Formula & Symmetry & Method & Remark & Result \\
\hline
LiAlCl₄ & P2₁/c, #14 & r2SCAN meta-GGA & - & electronic permittivity 2.50; ionic permittivity 2.96; refractive index 1.58; birefringence 0.036; reflectance below the gap 0.051; electronic polarisability 11.8 Å³ per formula unit \\
rutile ZnF₂ & - & DFT-LDA & - & electronic permittivity 2.63 \\
NbO₂F & Ima2, #46 & HSE06 hybrid DFT & - & electronic permittivity 3.90; refractive index 1.98; birefringence 0.306; reflectance below the gap 0.107; electronic polarisability 7.03 Å³ per formula unit \\
SrSiAs₂ & I4̄2d, #122 & HSE06 hybrid DFT & - & electronic permittivity 9.32; refractive index 3.05; birefringence 0.224; reflectance below the gap 0.257; electronic polarisability 17.6 Å³ per formula unit \\
BaCdPF & P4/nmm, #129 & r2SCAN meta-GGA & - & electronic permittivity 6.47; ionic permittivity 10.5; refractive index 2.54; birefringence 0.572; reflectance below the gap 0.190; electronic polarisability 13.9 Å³ per formula unit \\
MgSnO₃ & I4/mcm, #140 & r2SCAN meta-GGA & has imaginary modes & electronic permittivity 3.79; refractive index 1.95; birefringence 0.023; reflectance below the gap 0.103; electronic polarisability 6.77 Å³ per formula unit; highest polar longitudinal frequency 963 cm-1 \\
C₂H₉NO₆P₂ & P1̄, #2 & HSE06 hybrid DFT & - & electronic permittivity 2.48; refractive index 1.57; birefringence 0.035; reflectance below the gap 0.050; electronic polarisability 13.7 Å³ per formula unit \\
Na₂Ba₂UO₂S₄ & P1̄, #2 & r2SCAN meta-GGA & - & electronic permittivity 4.71; ionic permittivity 8.13; refractive index 2.17; birefringence 0.306; reflectance below the gap 0.136; electronic polarisability 34.0 Å³ per formula unit \\